When ZrAgZn4 (space group F-43m) is calculated with MACE-MPA-0 (machine-learned potential), the volume of the conventional unit cell is 392.2 Å³ and the number of formula units Z is 4.

We ran r²SCAN+U on CaFeTeO6 (space group P312) and found that its unit cell volume is 114.0 Å³, its number of formula units Z is 1 and its volume per atom is 12.67 Å³.

When Cu2MnSiSe4 (space group Pmn21) is calculated with r2SCAN meta-GGA, the unit cell volume (Z = 2) is 347.0 Å³.

We ran r2SCAN meta-GGA on Nb$_5$Sr$_4$O$_{15}$ (space group C2/m, monoclinic) and found that its unit cell volume (48 atoms) is 642.7 Å³.

We ran SevenNet-l3i5 (machine-learned potential) on Mg4ZnSTe2Se2 (space group P1) and found that its conventional cell volume is 281.1 Å³ and its number of formula units Z is 1.

When AlCo$_2$La$_2$ (space group Cmmm, orthorhombic) is calculated with r2SCAN meta-GGA, the unit cell volume is 225.0 Å³, the number of formula units Z is 2 and the volume per atom is 22.50 Å³.

We ran r2SCAN meta-GGA on Cu$_3$AsSe$_2$S$_2$ (space group C2, monoclinic) and found that its volume of the unit cell (Z = 2) is 315.4 Å³.

When Sr4SbBiO (space group I4mm) is calculated with MACE-MPA-0+D3(BJ) (machine-learned potential), the cell volume (Z = 2) is 424.4 Å³ and the volume per atom is 30.32 Å³.

When NbCrF$_6$ (space group I4/mmm, tetragonal) is calculated with MACE-MPA-0+D3(BJ) (machine-learned potential), the unit cell volume (16 atoms) is 286.0 Å³.

When NiCrF6 (space group Fm-3m) is calculated with r²SCAN+U, the volume of the conventional unit cell is 441.0 Å³, the number of formula units Z is 4 and the volume per atom is 13.78 Å³.

When Zn$_3$Ag$_2$Pt (space group P4/mmm, tetragonal) is calculated with HSE06 hybrid DFT, the unit cell volume is 93.15 Å³ and the number of formula units Z is 1.

We ran r2SCAN meta-GGA on TaTi$_5$C$_5$ (space group C2/m, monoclinic) and found that its volume of the conventional unit cell is 247.3 Å³ and its number of atoms in the cell is 22.